Within GFN1-xTB (tight binding), In2GaP3 [P3m1] is found to have a cell volume V of 149.2 Å³ and a number of atoms in the cell of 6.
Within PBE, Rb2CrF6 [Fm-3m] is found to have a volume of the conventional unit cell (Z = 4) of 643.9 Å³.
Within r2SCAN+rVV10, beryllium telluride [No. 58] is found to have a conventional cell volume of 188.5 Å³, a number of formula units Z of 4 and a volume per atom of 23.56 Å³.
Cs2NaBAs2 [C2/m] was studied in r2SCAN+rVV10, where its volume of the unit cell equals 801.1 Å³ and its number of formula units Z equals 4.
CsPd2F5 [No. 74] was studied in r2SCAN, where its unit-cell volume equals 550.4 Å³, its number of formula units Z equals 4 and its volume per atom equals 17.20 Å³.
ordered In0.5Al0.5Ag3 [No. 123] was studied in PET-MAD-S 1.6 (machine-learned potential), where its conventional cell volume (8 atoms) equals 141.0 Å³ and its volume per atom equals 17.62 Å³.
Within r2SCAN+U, Cs2CuHgF6 [No. 139] is found to have a unit-cell volume (Z = 2) of 352.6 Å³.
B4N2AsP [No. 6] was studied in AM05, where its volume of the unit cell equals 71.67 Å³ and its number of formula units Z equals 1.
Within CHGNet 0.3.0 (machine-learned potential), Sc2AsS [No. 166] is found to have a volume of the conventional unit cell (hexagonal axes) of 235.8 Å³ and a number of atoms in the cell of 12.
CsRb3Cd2Pb2 [No. 6] was studied in r2SCAN, where its unit-cell volume equals 354.4 Å³ and its number of formula units Z equals 1.
Within PBEsol, CsPt2SnGe [No. 107] is found to have a cell volume of 258.2 Å³ and a number of formula units Z of 2.
BaPbZr2O6 [No. 44] was studied in r2SCAN, where its unit cell volume (Z = 2) equals 295.7 Å³.
Within r2SCAN+rVV10, Tl4As2S5 [No. 8] is found to have a unit-cell volume of 593.6 Å³ and a number of atoms in the cell of 22.
Se2S [C2] was studied in PBE+D3(BJ), where its conventional cell volume equals 143.3 Å³ and its number of formula units Z equals 2.
Sc2PtCu2 [No. 139] was studied in vdW-DF3-opt2, where its volume of the conventional unit cell (Z = 2) equals 158.4 Å³.
Within HSE06, Cu2InAlTe4 [No. 82] is found to have a unit cell volume of 465.6 Å³ and a number of formula units Z of 2.